DFT results

With BLYP, we obtain for a neutral Nb antisite on the Au site (NbAu) in hexagonal ZnAuNb₄C₂ (space group P-6m2) (supercell of 32 atoms) a near-Fermi-level density of states (DOS, window half-width ≈ 0.4 eV) of 0.598 states/eV per atom.
With hybrid DFT (HSE06), we obtain for Ti on Si's site next to a vacancy of Si in 4H-SiC (space group P63mc) (remark: Ti_Si–v_Si(0) can rearrange into a lower defect; Ti_Si–v_Si(-1) can rearrange into a lower defect; Ti_Si–v_Si can rearrange into a lower defect) a (0/-1) charge transition level above the VBM of 1.07 eV and a (0/-1) charge transition level below the CBM of 2.07 eV.
With r²SCAN+rVV10, we obtain for trigonal Y₂Cs₂SeS₃ (space group P3m1) an average QTAIM atomic volume of Cs of 35.3 Å³, an average QTAIM atomic volume of Y of 14.9 Å³, an average QTAIM atomic volume of Se of 36.1 Å³ and an average QTAIM atomic volume of S of 32.9 Å³.
Calculations on the O-O pair (Oᵢ–Oᵢ) in ZrHfO₄ (space group Pc) (ordered alloy phase) with DFT (r2SCAN) (remark: O_i–O_i(-4) may not be converged) yield an E_bind (energy cost of separating the pair) for (Oᵢ-Oᵢ) (q = -4) formed from Oᵢ (q = -2) + Oᵢ (q = -2) of 0.63 eV.
Calculations on orthorhombic SnInSr₄N₂ (space group Amm2) with r²SCAN+rVV10 yield an elastic stiffness constant C11 of 97.1 GPa, an elastic stiffness constant C12 of 23.9 GPa, an elastic stiffness constant C13 of 29.8 GPa, an elastic stiffness constant C22 of 85.0 GPa, an elastic stiffness constant C23 of 23.2 GPa and an elastic stiffness constant C33 of 72.7 GPa.
With r²SCAN+rVV10, we obtain for tetragonal Pb₄CdZnSr₄O₂S₁₂ (space group P-4) a conduction-band effective mass of 0.21 m₀.
With DFT (r2SCAN), we obtain for orthorhombic ZrCaF₆ (space group Cmme) a calculated min. direct gap of 7.10 eV.
Calculations on a (010)-oriented surface of orthorhombic Ba₃P₄ (space group Fdd2) (terminated by BaP over BaP₂, from the bulk band edges) with r²SCAN+rVV10 yield a surface ionization potential of 3.06 eV.
With DFT (r2SCAN), we obtain for beta′-MoO₃ (+4.5% shear deformation between [010] and [001]) an E_strain of 4.288 meV atom⁻¹ and a shearing stress (τ) of 2.234 GPa.
With r²SCAN+U, we obtain for monoclinic NH₄NaNi₃(P₂O₇)₂·2H₂O (space group C2/c) an energy above the hull (EAH) of 0.0 meV atom⁻¹ and a ρ of 3.03 g/cc.
Calculations on a (100)-oriented surface of tetragonal GaSr₂BaO₄F (space group I4/mcm) (terminated by Sr over 2 O, from the bulk band edges) with DFT (r2SCAN) yield a surface electron affinity of -2.93 eV.
Calculations on tetragonal Ni(VO)₂(PO₄)₂·4H₂O (space group I4/m) with hybrid DFT (HSE06) yield a calculated min. direct gap of 4.04 eV.